Calculated properties

formula & space group & system & functional & result & experiment \\
\hline
HgPdPt3S5 & C2 & - & r2SCAN, of the electrons alone, at long wavelengths & Δn 0.654; refractive index (RI) 3.527 & - \\
rhombohedral LaZnPO & R-3m & - & r²SCAN & calculated smallest direct band-gap energy Eg,dir 1.45 eV & LaZnPO (P4/nmm): band gap 1.5 eV (approximate) \\
monoclinic barium iron oxide (BaFe2O4) & C2 & - & r2SCAN+U & density ρ 4.66 g/cm3 & BaFe2O4 (hexagonal, P63/mmc): density 4.78 g/cm³ (298 K, X-ray) \\
3R-MoSSe & R3m & sheet, 1 layer & SevenNet-0+D3(BJ) (machine-learned potential) & energy of cleavage 0.51 J/m2 & - \\
orthorhombic SrSiO2(OH)2 & Fdd2 & - & DD-r2SCANH with spin-orbit coupling & calculated energy gap 9.08 eV & - \\
orthorhombic lithium cobalt tantalum oxide (Li3Co2TaO6) & Fddd & - & r2SCAN+U & heat of formation -2.26 eV/atom & - \\
Ni3Si & Pm-3m & -0.8% uniaxial strain along [110] & PBE & V/N 10.7 Å3/atom & - \\
orthorhombic NaAlP2S6 & Fdd2 & - & r2SCAN, of the electrons alone & refractive index (RI) 2.060; Δn 0.310 & - \\